Simulation summary

At the r2SCAN+U level, a (011)-oriented surface of monoclinic MnGe₂F₆ [P2₁/c, No. 14] (a half-occupied layer of F termination above Ge, a half-occupied layer of F and GeF) shows a displacement of surface fluorine atoms away from the middle of the slab of -0.52 angstrom.
At the r2SCAN level, a (110)-oriented surface of orthorhombic Ti₃VC₄ [Cmmm, No. 65] (a half-occupied layer of Ti termination above 2 C) shows a displacement of surface titanium atoms away from the middle of the slab of -0.23 angstrom.
According to r2SCAN, a (100)-oriented surface of orthorhombic LaGaOSe₂ [Pca2₁, No. 29] (a half-occupied layer of O termination above Ga) has a displacement of surface oxygen atoms away from the middle of the slab of -0.49 angstrom.
At the r2SCAN level, a (101̄0)-oriented surface of hexagonal Zn₂InGaO₅ [P6₃/mmc, No. 194] (Zn₂O₃ termination above In₂Ga₂O₄) shows a displacement of surface zinc atoms away from the middle of the slab of -0.33 angstrom and a displacement of surface oxygen atoms away from the middle of the slab of -0.05 angstrom.
At the r2SCAN+U level, a (110)-oriented surface of monoclinic BaNi(SO₄)₂ [C2/m, No. 12] (O termination above S, O and 2 O) shows a displacement of surface oxygen atoms away from the middle of the slab of -0.10 angstrom.
According to r2SCAN, a (011̄2)-oriented surface of rhombohedral BaMg₂(PO₄)₂ [R3̄, No. 148] (O termination above Mg, O and O) has a displacement of surface oxygen atoms away from the middle of the slab of 0.04 angstrom.
At the r2SCAN level, a (010)-oriented surface of krauskopfite (BaSi₂O₄(OH)₂·2H₂O) (H (out of O₂H) termination above H, OH, O, H, SiOH, 2 O (out of O₂H) and BaO) shows a displacement of surface hydrogen atoms away from the middle of the slab of -1.52 angstrom.
According to r2SCAN, a (112)-oriented surface of tetragonal NaAgF₄ [I4/mcm, No. 140] (F termination above 2 F) has a displacement of surface fluorine atoms away from the middle of the slab of -0.03 angstrom.